Calculated properties

compound; space group; observed; theory; remark; result
triclinic SrCaLaSbO6; P-1, no. 2; -; r²SCAN; -; "energy above hull 51 meV/atom; cohesive energy 5.58 eV/atom; density 5.52 g/cm³; formation energy with spin-orbit coupling -2.841 eV/atom"
orthorhombic VF4; Pnnm, no. 58; VF4 (P21/m): density = 3.15 g/cm³; r2SCAN+U+rVV10; -; "energy above hull 26 meV/atom; density 3.18 g/cm³"
rhombohedral K2TlSmI6; R3, no. 146; -; r2SCAN+rVV10; 4f levels left out; "energy above hull 53 meV/atom; density 4.28 g/cm³; formation energy with spin-orbit coupling -1.416 eV/atom"
orthorhombic Fr2PtSe2; Immm, no. 71; -; r2SCAN+rVV10; -; "energy above hull 0.0 meV/atom; density 8.08 g/cm³; formation energy with spin-orbit coupling -1.013 eV/atom"
CaAgSF; P4/nmm; -; r²SCAN; -; "energy above hull 39 meV/atom; cohesive energy 4.41 eV/atom; density 4.83 g/cm³"
triclinic Nd2(C2O4)3·6H2O; P-1, no. 2; -; r2SCAN+rVV10; 4f levels left out; "energy above hull 30 meV/atom; density 2.88 g/cm³"
orthorhombic BaLa2CrO5; Immm, no. 71; -; r2SCAN+U; -; "energy above hull 112 meV/atom; density 6.35 g/cm³"
monoclinic Li3Lu(BO3)2; P2_1/c, no. 14; -; r²SCAN; -; "energy above hull 7 meV/atom; cohesive energy 6.00 eV/atom; density 4.28 g/cm³"